Simulation summary

Calculations on KSnBr2F (No. 11) with DD-RSH-CAM yield a calculated band gap energy Eg from DD-RSH-CAM of 4.65 eV.